Compound	Symmetry	Functional	Result
K2Ag2PuSe4	C2/m	r²SCAN+rVV10	nearest neighbours (Ag–Se) 2.62 Å; nearest neighbours (Pu–Se) 2.85 Å; nearest neighbours (K–Se) 3.33 Å
Hf4NiZn3	P4/mmm	r2SCAN	nearest neighbours (Hf–Ni) 2.76 Å; nearest neighbours (Hf–Zn) 2.83 Å
TiVRh6	P4/mmm	r2SCAN	nearest neighbours (Rh–Rh) 2.65 Å; nearest neighbours (V–Rh) 2.65 Å; nearest neighbours (Ti–Rh) 2.68 Å
LiSe2Br6	C2/m	r²SCAN+rVV10	nearest neighbours (Se–Br) 2.32 Å; nearest neighbours (Li–Br) 2.61 Å
Mn3CoB4	Pm	r2SCAN	nearest neighbours (B–B) 1.80 Å; nearest neighbours (Co–B) 2.12 Å; nearest neighbours (Mn–B) 2.14 Å
Cs3RbK2Bi2	P3m1	r²SCAN+rVV10	nearest neighbours (K–Bi) 3.62 Å; nearest neighbours (Rb–Bi) 3.92 Å; nearest neighbours (Cs–Bi) 3.94 Å; nearest neighbours (Cs–Cs) 3.94 Å; nearest neighbours (Cs–Rb) 3.95 Å
Hf2MnPd	P4/mmm	r2SCAN	nearest neighbours (Hf–Mn) 2.73 Å; nearest neighbours (Hf–Pd) 2.86 Å
Nb	Cccm	r2SCAN	nearest neighbours (Nb–Nb) 2.83 Å
PuBr3	C2/m	r²SCAN+rVV10	nearest neighbours (Pu–Br) 2.89 Å
VPt4	I4/m	r2SCAN	nearest neighbours (Pt–Pt) 2.72 Å; nearest neighbours (V–Pt) 2.74 Å
BaYbCdSb2	Cmc21	r²SCAN+rVV10	nearest neighbours (Cd–Sb) 2.84 Å; nearest neighbours (Yb–Sb) 3.12 Å; nearest neighbours (Ba–Sb) 3.49 Å
Au2InSn2	P21/m	r2SCAN	nearest neighbours (Au–In) 2.77 Å; nearest neighbours (Au–Sn) 2.79 Å
CsMo4O4(P3O10)(P2O7)2	P-1	r²SCAN+U	nearest neighbours (P–O) 1.49 Å; nearest neighbours (Mo–O) 1.65 Å; nearest neighbours (Cs–O) 3.07 Å
K8Na3Tl13	R-3m	r2SCAN	nearest neighbours (Na–Tl) 3.16 Å; nearest neighbours (Tl–Tl) 3.24 Å; nearest neighbours (K–Tl) 3.57 Å
Au2I6Br	P-1	r²SCAN+rVV10	nearest neighbours (Au–I) 2.65 Å; nearest neighbours (I–Br) 2.75 Å
BaLaMnO4	I4mm	r²SCAN+U	nearest neighbours (Mn–O) 1.95 Å; nearest neighbours (La–O) 2.33 Å; nearest neighbours (Ba–O) 2.58 Å